First-principles data

Within GGA-PBEsol, hexagonal Cu5 N18 Zr12 (P-62m, no. 189) is found to have a calculated band gap of 0.00 eV. Eu5Nb4O15 (P-3m1) was studied in r²SCAN, where its calculated band gap equals 0.00 eV. Within r²SCAN, orthorhombic Ge1 O1 Ti3 (Cmcm, no. 63) is found to have a calculated band gap of 0.00 eV. Within HSE, hexagonal Ba6 Ge1 Sn2 (P-62m, no. 189) is found to have a calculated band gap of 0.00 eV. Within r²SCAN, RbHfTe2 (R-3m) (no spin) is found to have a calculated band gap of 0.00 eV. Within r²SCAN, tetragonal Au2 Pd2 Zn1 (I4/mmm, no. 139) is found to have a calculated band gap of 0.00 eV. orthorhombic Ca1 Ga3 La1 O7 (Cmm2, no. 35) was studied in HSE, where its calculated band gap equals 5.02 eV. orthorhombic Ag1 F5 Mg2 (Cmcm, no. 63) (+2% isotropic strain within the (001) plane) was studied in HSE, where its calculated band gap equals 4.33 eV.